Simulation summary

At the DFT-PBEsol level, neutral P on the In site (P(In)) in orthorhombic AlGa2InP4 in #25 (32-atom supercell, elemental reference states) shows a formation energy of 2.07 eV.
At the DFT-HSE06 level, a neutral Sn-on-Ge antisite in Sr2SnGe2 in P4/mbm (30-atom cell, from the pure elements) (remark: doubtful: it includes the strain energy of another functional's geometry) shows a formation energy of 0.05 eV.
At the MACE-MPA-0 (machine-learned potential) level, the neutral Mg vacancy (V(Mg)) (12-fold site) in tetragonal Zn4LaMg8 in #139 (52-atom supercell, elemental reference states) shows a formation energy of 0.90 eV.
At the mBEEF level, neutral Nb on the Ca site (Nb(Ca)) (site 1 of 2) in rhombohedral Nb3HfCa4N8 in #166 (32-atom supercell, elemental reference states) (remark: doubtful: it includes the strain energy of another functional's geometry) shows a formation energy of 1.58 eV.